Calculated properties

Q: What does r2SCAN give for Rb2MgHf2O6 (R-3)?
A: The convex hull distance ΔE_hull is 44 meV atom⁻¹, the cohesive energy is 6.02 eV/atom, the D_calc is 6.23 g cm⁻³ and the formation energy per atom including spin-orbit coupling is -3.017 eV/atom.

Task: estimate the r2SCAN result for ReIr3 (P63/mmc).
Answer: average volume per atom 14.2 Å³/atom